First-principles data

formula & space group & theory & ω_upper/ω_lower of the lowest phonon gap (MLIP, 1 if none) & MLIP zero-point energy E_ZPE [meV/atom] & harmonic lattice entropy at 298 K from ML force field phonons [J/(mol K)] \\
\hline
CaGeP2S6 & P2_1 & a learned potential, harmonic, on a structure that the potential relaxed and DFT didn't & 1.26 & 47.7 & 277 \\